Computed values

When La3Rh4P4 (Immm, No. 71) is calculated with DFT-r2SCAN, the Re(ε) at 633 nm is 9.3 and the optical dielectric constant (imaginary part, 633 nm) is 20.

We ran DFT-r2SCAN on MnRuSi2 (P4/mmm) and found that its Re(ε) at 633 nm is 8.0 and its optical dielectric constant (imaginary part, 633 nm) is 9.5.

When AgPd2AuO4 (P2/m, No. 10) is calculated with DFT-r2SCAN, the Re(ε) at 633 nm is 4.2 and the optical dielectric constant (imaginary part, 633 nm) is 15.

When Zr4AlC2Se (P-6m2, No. 187) is calculated with DFT-r2SCAN, the Re(ε) at 633 nm is 2.6 and the optical dielectric constant (imaginary part, 633 nm) is 15.

When Mg2IrGa6 (P-3m1, No. 164) is calculated with DFT-r2SCAN, the Re(ε) at 633 nm is -6.6 and the optical dielectric constant (imaginary part, 633 nm) is 24.

We ran DFT-r2SCAN on Ba2Au5Ge (Imm2, No. 44) and found that its Re(ε) at 633 nm is 0.00 and its optical dielectric constant (imaginary part, 633 nm) is 12.

When Ca2Au2In3Ga (Cm, No. 8) is calculated with DFT-r2SCAN, the Re(ε) at 633 nm is -2.3 and the optical dielectric constant (imaginary part, 633 nm) is 21.

We ran DFT-r2SCAN on La2Pd6GeB (R-3m, No. 166) and found that its Re(ε) at 633 nm is 1.9 and its optical dielectric constant (imaginary part, 633 nm) is 17.

We ran DFT-r2SCAN on ScGa7 (Fm-3m, No. 225) and found that its Re(ε) at 633 nm is -35 and its optical dielectric constant (imaginary part, 633 nm) is 26.

We ran DFT-r2SCAN on Mg5Pd2Zn5 (Immm, No. 71) and found that its Re(ε) at 633 nm is -17 and its optical dielectric constant (imaginary part, 633 nm) is 20.

We ran DFT-r2SCAN on Nb12IrSn3 (Pmmm) and found that its Re(ε) at 633 nm is -6.9 and its optical dielectric constant (imaginary part, 633 nm) is 32.

When Mg2ZrRh (P4mm, No. 99) is calculated with DFT-r2SCAN, the Re(ε) at 633 nm is -2.6 and the optical dielectric constant (imaginary part, 633 nm) is 18.